Simulation summary

Q: What does optPBE-vdW give for CaPtZn2 in P4/mmm?
A: The frequency of the lowest Γ-point optical mode (negative values denote imaginary frequencies) is -33.50 cm-1.

Task: estimate the HSE result for AgBaInPd in R3m, rhombohedral.
Answer: frequency of the lowest Γ-point optical mode (negative values denote imaginary frequencies) 53.99 cm-1

Task: estimate the HSE result for GeRb2Se4Zn in I-42m, tetragonal.
Answer: frequency of the lowest Γ-point optical mode (negative values denote imaginary frequencies) 45.93 cm-1

Task: estimate the PET-OMAD-S (machine-learned potential) result for AsGa7P2Sb4 in R3m, rhombohedral.
Answer: frequency of the lowest Γ-point optical mode (negative values denote imaginary frequencies) 27.65 cm-1